DFT results

Within r2SCAN+rVV10, RuIrO5 [Cmcm] is found to have a cell volume V of 331.8 Å³ and a number of atoms in the cell of 28.

Hf2GeO6 [P-1] was studied in r²SCAN, where its unit cell volume (36 atoms) equals 383.0 Å³.

Mg2HfTiO6 [R3] was studied in r²SCAN, where its cell volume (hexagonal axes) equals 322.5 Å³, its number of formula units Z equals 3 and its volume per atom equals 10.75 Å³.

Within PBEsol, SrCu2O2 [I4_1/amd] is found to have a unit cell volume (Z = 4) of 285.6 Å³.

Sc2(SO4)3 [R-3c] was studied in r2SCAN+rVV10, where its conventional cell volume (hexagonal axes, Z = 6) equals 1476 Å³.

C8H9NO6 [Pc] was studied in r2SCAN+rVV10, where its unit cell volume (Z = 2) equals 425.3 Å³.

Co2GaB [C2/c] was studied in r²SCAN, where its unit cell volume equals 473.8 Å³ and its number of formula units Z equals 12.

Ni8Al2Si [C2/m] was studied in r²SCAN, where its cell volume equals 239.8 Å³, its number of formula units Z equals 2 and its volume per atom equals 10.90 Å³.

TlInF2 [Imma] was studied in r2SCAN+rVV10+SOC, where its cell volume (Z = 4) equals 312.2 Å³.

Ba2PCl [R-3m] was studied in LDA, where its unit cell volume (hexagonal axes, Z = 3) equals 393.3 Å³.

Within SCAN, L12 Cu3Au [Pm-3m] is found to have a volume of the conventional unit cell of 51.20 Å³ and a number of atoms in the cell of 4.

IrO3 [P6322] was studied in LDA+U, where its conventional cell volume (8 atoms) equals 82.04 Å³ and its volume per atom equals 10.26 Å³.

Ba7Bi3O2 [I4/mmm] was studied in PBE, where its cell volume V (Z = 2) equals 867.8 Å³.

NiCu3In2 [P-3m1] was studied in HSE06, where its cell volume equals 87.96 Å³ and its number of atoms in the cell equals 6.

Within BLYP, PbSiO3 [Pm-3m] is found to have a volume of the conventional unit cell of 55.33 Å³ and a number of atoms in the cell of 5.

Within PBEsol, ordered Hf0.5Zr0.5O2 [Pmmn] is found to have a volume of the conventional unit cell of 132.2 Å³, a number of atoms in the cell of 12 and a volume per atom of 11.02 Å³.

Within HSE06, Zn3CdTe4 [Amm2] is found to have a unit cell volume (16 atoms) of 515.1 Å³.

YAlO3 [R-3] was studied in r²SCAN, where its cell volume (hexagonal axes) equals 337.8 Å³ and its number of formula units Z equals 6.

Within LDA, TiSiO4 [I-4] is found to have a unit cell volume (12 atoms) of 243.1 Å³.

Within r²SCAN, AlSbO4 [Cmmm] is found to have a unit cell volume of 122.4 Å³ and a number of formula units Z of 2.

Within PET-MAD-S 1.6 (machine-learned potential), Sb [P4/mmm] is found to have a unit-cell volume of 29.28 Å³ and a number of atoms in the cell of 1.

Within r²SCAN, In2GaAl3P3As3 [Cm] is found to have a cell volume V (24 atoms) of 558.8 Å³.

Within r2SCAN+rVV10, CuHAsO4·H2O [P-1] is found to have a cell volume V of 788.8 Å³ and a number of formula units Z of 8.

ZrTi2N3 [Cmcm] was studied in PBEsol, where its volume of the unit cell (24 atoms) equals 246.2 Å³.